DFT results

Sc2CoAg in P4/mmm, no. 123 by MS-PBEl => unit-cell volume 72.33 Å³, number of atoms in the cell 4
Y3CoZn2 in P4/mmm, no. 123 by GGA-PBEsol => unit-cell volume 122.7 Å³, number of atoms in the cell 6
BiCu2VO6 in P-1, no. 2 by r²SCAN+U => unit-cell volume (60 atoms) 767.4 Å³
PbZr3O8 in Cmmm, no. 65 by SevenNet-0+D3(BJ) (machine-learned potential) => unit-cell volume 321.4 Å³, number of formula units Z 2
Rb3K3Sn2O3I4 in P-3m1, no. 164 by r²SCAN+rVV10 => unit-cell volume (15 atoms) 470.2 Å³
Nb10Cr in C2/m, no. 12 by HSE => unit-cell volume 380.0 Å³, number of formula units Z 2
WMo3N2 in Imm2, no. 44 by DFT-LDA => unit-cell volume 141.0 Å³, number of formula units Z 2
LuCuO2 in R-3m, no. 166 by HSE => unit-cell volume (hexagonal axes, Z = 3) 176.0 Å³